Simulation summary

Calculations on ordered In0.75Al0.25As0.25P0.75 (Pmm2, orthorhombic) with HISS yield a maximum zone-centre vibrational frequency of the computational cell of 416.8 cm-1 and a formation energy referenced to the Pmm2 phases of In3AlP4 and In3AlAs4 of 4.339 meV per atom. With DFT (r2SCAN), we obtain for CoTiY (P4/nmm, tetragonal) an ε2 at 3 eV excluding the intraband (Drude) term of 19 and an ε2 at 5 eV excluding the intraband (Drude) term of 7.7. Calculations on Ta3Ti3Ge2 (R32) (1 + 1 superlattice) with DFT (r2SCAN) yield a volume per atom of 16 Å³ per atom. Calculations on AlDy2 (Pnma, orthorhombic) with DFT (r2SCAN) yield a number of electrons in occupied 5d states per Dy atom of 2.1, a dysprosium 5d band centre (filled states only, Fermi level at zero) of -1.56 eV, a number of electrons in occupied 3p states per Al atom of 2.4 and an aluminum 3p band centre (filled states only, Fermi level at zero) of -1.78 eV. With DFT (r2SCAN), we obtain for CuFeO3SSr2 (P4/nmm, tetragonal) an rms thermal displacement of O atoms parallel to c at 298 K of 0.091 Å, a r.m.s. amplitude of thermal vibration of O transverse to the c-axis at T = 298 K of 0.087 Å, an rms thermal displacement of S atoms parallel to c at 298 K of 0.091 Å and a r.m.s. amplitude of thermal vibration of S transverse to the c-axis at T = 298 K of 0.086 Å. With DFT (r2SCAN), we obtain for CdPb2Se4Sn (Cmmm, orthorhombic) (remark: doubtful: two programs disagree under PBEsol) an optical constant n at 589 nm of 4.766. With DFT (r2SCAN), we obtain for C2Hf4PZn (P-6m2, hexagonal) a λ at the reflectance dip of 650 nm and a reflectance R(λ_dip) of 28 %. Calculations on MnAuAl (P63/mmc) with DFT (r2SCAN) yield a λ at the reflectance dip of 650 nm and a reflectance R(λ_dip) of 52 %. Calculations on Hg2Te3Zn (Cc, monoclinic) with r2SCAN+SOC (remark: The undoped crystal's own electrons and holes change the coefficient by 10 μV/K or more up to 10¹⁹ per cm³ at 300 K, up to 10¹⁹ at 600 K and up to 10²⁰ at 900 K, and the second set's often at heavier doping and lower temperature too. Those values, of which some even have their sign reversed, hang on the gap, and on giving electrons and holes the same relaxation time. r2SCAN usually makes a gap too narrow. HSE06 gives these bands a gap of 0.38 eV) yield a Seebeck coefficient at zero doping and T = 300 K of -70 μV K⁻¹, a Seebeck coefficient at zero doping and T = 600 K of -67 μV K⁻¹ and a Seebeck coefficient at zero doping and T = 900 K of -65 μV K⁻¹. Calculations on orthorhombic P2W (+2% (001) biaxial strain) with DFT (PBEsol) yield a lowest optical phonon frequency at Γ (imaginary shown as negative) of 155.8 cm-1. Calculations on Ba3Sc2O5Te (P4/mmm) with DFT (r2SCAN) yield a compression modulus of 81 GPa. Calculations on Ag2Ga2Sn (P4/mbm, tetragonal) with DFT (r2SCAN) yield a mean Bader charge on silver atoms of -0.24 e, a mean Bader charge on gallium atoms of 0.18 e and a mean Bader charge on tin atoms of 0.11 e.